G₀W₀@r2SCAN, with spin-orbit coupling where it matters, averaged at 300 K, over all directions predicts that α-P4Ru has a mean hole mass by G0W0 of 0.75 mₑ.